r2SCAN+rVV10 run on Ba4Se3S [R-3m], at 600 K finished: 50% thermal conductivity accumulation frequency at 100 nm grain size = 57 cm⁻¹, 90% thermal conductivity accumulation frequency at 100 nm grain size = 94 cm⁻¹
r2SCAN run on alpha-AlLiO2 [R-3m], evaluated at temperature T = 600 K finished: 50% thermal conductivity accumulation frequency at 100 nm grain size = 251 cm⁻¹, 90% thermal conductivity accumulation frequency at 100 nm grain size = 575 cm⁻¹
r2SCAN+rVV10 run on In2BiSe4 [P4/nnc], evaluated at temperature T = 600 K finished: 50% thermal conductivity accumulation frequency at 100 nm grain size = 29 cm⁻¹, 90% thermal conductivity accumulation frequency at 100 nm grain size = 96 cm⁻¹
r2SCAN+rVV10 run on VFeSe2 [P-4m2], evaluated at temperature T = 600 K finished: 50% thermal conductivity accumulation frequency at 100 nm grain size = 59 cm⁻¹, 90% thermal conductivity accumulation frequency at 100 nm grain size = 140 cm⁻¹
r2SCAN+U run on Pd3FeBi2O8 [P-1], evaluated at temperature T = 600 K finished: 50% thermal conductivity accumulation frequency at 100 nm grain size = 62 cm⁻¹, 90% thermal conductivity accumulation frequency at 100 nm grain size = 255 cm⁻¹
r2SCAN run on AgSeO4 [C2/c], evaluated at temperature T = 300 K finished: 50% thermal conductivity accumulation frequency at 100 nm grain size = 47 cm⁻¹, 90% thermal conductivity accumulation frequency at 100 nm grain size = 181 cm⁻¹
r2SCAN run on MoTaBa2N5 [Cmc2_1], evaluated at temperature T = 300 K finished: 50% thermal conductivity accumulation frequency at 100 nm grain size = 80 cm⁻¹, 90% thermal conductivity accumulation frequency at 100 nm grain size = 208 cm⁻¹
r2SCAN run on K2Zn3Se4O12 [C2/c], evaluated at temperature T = 300 K finished: 50% thermal conductivity accumulation frequency at 100 nm grain size = 32 cm⁻¹, 90% thermal conductivity accumulation frequency at 100 nm grain size = 108 cm⁻¹
r2SCAN+rVV10 run on In2Se5 [Cc], at 300 K finished: 50% thermal conductivity accumulation frequency at 100 nm grain size = 34 cm⁻¹, 90% thermal conductivity accumulation frequency at 100 nm grain size = 77 cm⁻¹
r2SCAN run on Al2AuAgO4 [P-6m2], evaluated at temperature T = 600 K finished: 50% thermal conductivity accumulation frequency at 100 nm grain size = 163 cm⁻¹, 90% thermal conductivity accumulation frequency at 100 nm grain size = 414 cm⁻¹
r2SCAN run on BiMgVO5 [P21/c], at 600 K finished: 50% thermal conductivity accumulation frequency at 100 nm grain size = 46 cm⁻¹, 90% thermal conductivity accumulation frequency at 100 nm grain size = 316 cm⁻¹
r2SCAN+U run on VTaMg2O6 [R3], evaluated at temperature T = 300 K finished: 50% thermal conductivity accumulation frequency at 100 nm grain size = 85 cm⁻¹, 90% thermal conductivity accumulation frequency at 100 nm grain size = 286 cm⁻¹